DFT results

Q: What does r2SCAN meta-GGA give for the V(Hf)-V(O) complex in monoclinic hafnium dioxide (remark: the host may rearrange around v_Hf–v_O(+2); a lower state of v_Hf–v_O(+2) may be missing; the host may rearrange around v_Hf–v_O(+1))?
A: The transition level above valence band (+2/+1) is -0.03 eV.